Computed values

Within DFT-PBEsol, orthorhombic LaMgNO (Pca2₁) is found to have a transverse wave speed cT in a polycrystalline solid of 2.714 km/s and a Debye temperature derived from elastic moduli of 363.5 K.
Within DFT-PBEsol, monoclinic Tl₂HSBr (P2₁/m) is found to have a transverse wave speed cT in a polycrystalline solid of 0.918 km/s and a Debye temperature derived from elastic moduli of 104.8 K.
Within MACE-MPA-0+D3(BJ) (machine-learned potential), Li2AgI3 (Cmc21) is found to have a transverse wave speed cT in a polycrystalline solid of 0.936 km/s and a Debye temperature derived from elastic moduli of 99.21 K.
monoclinic K₃RbCs₂At₆ (Cm) was studied in PET-MAD-S 1.6 (machine-learned potential), where its transverse wave speed cT in a polycrystalline solid equals 0.804 km/s and its Debye temperature derived from elastic moduli equals 70.48 K.